DFT results

| Formula | Space group | Functional | Magnetic moment [μB/formula unit] |
|---|---|---|---|
| Cs₂GeSi | C2/c | DFT-r2SCAN | 0.00 |